Computed values

orthorhombic NiSc<sub>2</sub>Si (Amm2) by r2SCAN+rVV10 -> cell volume V 138.3 Å³, number of atoms in the cell 8
Mg4Pt2PdAg (R-3m) by r²SCAN -> cell volume V (hexagonal axes, Z = 3) 385.7 Å³
monoclinic Pt<sub>2</sub>Ge<sub>5</sub> (C2/c) by LDA -> cell volume V (Z = 4) 480.5 Å³
rhombohedral In<sub>3</sub>Au<sub>3</sub>Sb (R-3) by MACE-MPA-0 (machine-learned potential) -> cell volume V (hexagonal axes, Z = 6) 1072 Å³, volume per atom 25.51 Å³
orthorhombic ZrOF<sub>2</sub>·3H<sub>2</sub>O (Cmcm) by r2SCAN+rVV10 -> cell volume V 480.5 Å³, number of atoms in the cell 52
rhombohedral InTlO<sub>2</sub> (R-3m) by r2SCAN+rVV10 -> cell volume V (hexagonal axes) 182.8 Å³, number of atoms in the cell 12, volume per atom 15.23 Å³
cubic AlCa<sub>7</sub> (Fm-3m) by r²SCAN -> cell volume V (32 atoms) 1210 Å³
tetragonal Pb<sub>2</sub>Ag<sub>2</sub>La (I4/mmm) by GGA-PBEsol -> cell volume V (Z = 2) 255.7 Å³
thortveitite-type magnesium pyroarsenate by SevenNet-0 (machine-learned potential) -> cell volume V 270.7 Å³, number of formula units Z 2
monoclinic BiSbSeTe<sub>2</sub> (P2<sub>1</sub>/m) by PBE+D3 -> cell volume V 317.1 Å³, number of formula units Z 2
ZrGeO4 (P4/nbm) by MACE-MPA-0 (machine-learned potential) -> cell volume V (12 atoms) 128.9 Å³, volume per atom 10.74 Å³
monoclinic H<sub>4</sub>CoO<sub>2</sub>Cl<sub>2</sub> (C2/m) by r²SCAN -> cell volume V (Z = 2) 215.7 Å³
orthorhombic Sn<sub>2</sub>RuY<sub>2</sub> (Ibam) by r²SCAN -> cell volume V 500.8 Å³, number of formula units Z 4, volume per atom 25.04 Å³
triclinic C<sub>9</sub>H<sub>5</sub>F<sub>3</sub>MoO<sub>3</sub> (P1) by r2SCAN+D3(BJ)-ATM -> cell volume V 248.6 Å³, number of formula units Z 1, volume per atom 11.84 Å³
orthorhombic SnHf<sub>3</sub>O<sub>8</sub> (Amm2) by LDA -> cell volume V (24 atoms) 257.2 Å³
Cs2ClF (R-3m) by r2SCAN+rVV10 -> cell volume V (hexagonal axes) 394.1 Å³, number of atoms in the cell 12, volume per atom 32.84 Å³